Simulation summary

At the r2SCAN+U level, BaCaFe4O7 (Cc) shows a shear modulus of 32.1 GPa, a Young's modulus of 87.3 GPa, a Poisson ratio of 0.36, a density of 4.67 g/cm³, a hydrostatic bulk modulus of 103 GPa and a universal anisotropy index of 0.20.

According to time-dependent r2SCAN, Ba7Ir6O19 (C2/m) has a main peak of electron energy loss by TDDFT of 28.5 eV.